crystal	functional	DOS within ~0.2 eV of EF [states/eV per atom]	average Fermi velocity [10⁵ m/s]
anti-CdI2-type tantalum hemicarbide	RPBE	0.242	4.261